Measurements on PbTe (rock salt, Fm-3m) find a hole mobility of 780 cm²/(V s) (300 K). AMSET without the carriers' screening of phonons (r²SCAN's bands fitted to HSE06's, with spin-orbit coupling) gives hexagonal PbTe (P63/mmc) (temperature: 300, bands: hse06, carriers: holes, doping: 19) a μh (AMSET, 300 K) of 1675 cm² V⁻¹ s⁻¹, a hole mobility μh at 300 K along the second-highest-mobility axis (AMSET) of 2181 cm² V⁻¹ s⁻¹, a relative contribution of polar optical phonons to hole scattering in the pure crystal at 300 K of 99 %, an inverse hole lifetime due to polar phonons in the impurity-free crystal at 300 K of 20.9 per ps, an AMSET carrier mobility at a p-type doping level of 10¹⁹ cm⁻³ and T = 300 K of 310 cm² V⁻¹ s⁻¹ and an AMSET electrical conductivity at 300 K for a hole concentration of 10¹⁹ cm⁻³ of 497 S/cm.

AMSET (r²SCAN's bands fitted to HSE06's, with spin-orbit coupling) predicts that rhombohedral BaCa3Se4 (R-3m) (temperature: 300, bands: hse06, carriers: holes, doping: 19) has a μh (AMSET, 300 K) of 19 cm² V⁻¹ s⁻¹, a hole mobility μh at 300 K along the second-highest-mobility axis (AMSET) of 16 cm² V⁻¹ s⁻¹, a relative contribution of polar optical phonons to hole scattering in the pure crystal at 300 K of 99 %, an inverse hole lifetime due to polar phonons in the impurity-free crystal at 300 K of 143.3 per ps, an AMSET carrier mobility at a p-type doping level of 10¹⁹ cm⁻³ and T = 300 K of 34 cm² V⁻¹ s⁻¹ and an AMSET electrical conductivity at 300 K for a hole concentration of 10¹⁹ cm⁻³ of 55 S/cm.

AMSET without the carriers' screening of phonons (r²SCAN's bands fitted to HSE06's, with spin-orbit coupling) predicts that rhombohedral Ag3As12Ge3KSi3Sn4 (R3) (temperature: 300, bands: hse06, carriers: holes, doping: 19) has a μh (AMSET, 300 K) of 70 cm² V⁻¹ s⁻¹, a hole mobility μh at 300 K along the second-highest-mobility axis (AMSET) of 40 cm² V⁻¹ s⁻¹, a relative contribution of polar optical phonons to hole scattering in the pure crystal at 300 K of 87 %, an inverse hole lifetime due to polar phonons in the impurity-free crystal at 300 K of 31.1 per ps, an AMSET carrier mobility at a p-type doping level of 10¹⁹ cm⁻³ and T = 300 K of 50 cm² V⁻¹ s⁻¹ and an AMSET electrical conductivity at 300 K for a hole concentration of 10¹⁹ cm⁻³ of 80 S/cm.